Computed values

Co12MoTaTi2 (space group Fmm2, orthorhombic)
functional: PBEsol+DMFT
electronic heat capacity coefficient γ: 79.01 mJ/(mol K²)

Ga3Mg (space group Pm-3m, cubic)
functional: r2SCAN meta-GGA
energy above hull: 78 meV/atom
cohesive energy: 2.60 eV/atom
states at Fermi level: 0.30 per eV per atom
unenhanced Sommerfeld coefficient: 2.84 mJ/(mol K²)
density: 5.45 g/cm³

Cu2Pt3W (space group P4/mmm, tetragonal)
functional: r2SCAN meta-GGA
energy above hull: 29 meV/atom
cohesive energy: 5.70 eV/atom
states at Fermi level: 0.59 per eV per atom
unenhanced Sommerfeld coefficient: 8.28 mJ/(mol K²)
density: 17.63 g/cm³
formation energy with spin-orbit coupling: -0.213 eV/atom

Cr12GaN6 (space group R-3, rhombohedral)
functional: r²SCAN, harmonic
ratio of the lowest phonon gap's upper edge to its lower (1 if there is no gap) by r2SCAN: 1.33
zero-point energy by r2SCAN: 63.0 meV per atom
vibrational entropy at 298 K by r2SCAN: 380 J/(mol K)
harmonic heat capacity per volume at 298 K by r2SCAN: 3.4 MJ/(m³·K)